Ca2Ag2MnNi7 (Pm) by r2SCAN+rVV10 → cell volume V (12 atoms) 169.4 Å³
Na4Ga3Ge3O12Br (P-43n) by r2SCAN meta-GGA → unit-cell volume (Z = 2) 772.8 Å³